First-principles data

With r2SCAN+rVV10, we obtain for LaY3S6 (P21/m, monoclinic) a m_h* along the heaviest direction of 1.68 m0, a splitting between the top two valence bands at the VBM of 0.47 eV, a minimum energy spacing between the highest and second-highest valence bands near the band edge of 0.37 eV and a depth of the highest opposite-spin valence state below the valence band maximum of 0.00 eV.